At the r2SCAN+rVV10 level, Sc2Nb2SnGe [#74] shows a cell volume (24 atoms) of 483.6 Å³.
At the r2SCAN+rVV10 level, PtPd2Li [#123] shows a cell volume of 56.17 Å³ and a number of formula units Z of 1.
According to r2SCAN, Dy4Te3S4 [C2/m] has a cell volume (Z = 2) of 609.4 Å³.
According to revTPSS, SrFe2As2 [#139] has a cell volume (10 atoms) of 184.6 Å³.
At the PBEsol level, cubic CsSnCl3 [Pm-3m] shows a cell volume (Z = 1) of 168.6 Å³.
At the r2SCAN level, HoPdGa4 [#63] shows a cell volume of 427.9 Å³ and a number of atoms in the cell of 24.
At the EAM (force field) level, Pd2AgAu [P2/m] shows a cell volume of 62.87 Å³ and a number of formula units Z of 1.
At the r2SCAN+U level, RbPu2Br5 [#140] shows a cell volume of 1039 Å³ and a number of atoms in the cell of 32.
At the r2SCAN+rVV10 level, Ag2TaNbTe5 [#2] shows a cell volume of 1843 Å³ and a number of formula units Z of 8.
According to OFR2, Ag4Cu3Al [#139] has a cell volume of 231.4 Å³ and a number of formula units Z of 2.
According to MEAM (force field), FeMn4 [#87] (remark: not the ground state) has a cell volume (Z = 2) of 123.5 Å³.
According to SevenNet-l3i5 (machine-learned potential), In2GaAlN4 [#44] has a cell volume of 218.6 Å³ and a number of atoms in the cell of 16.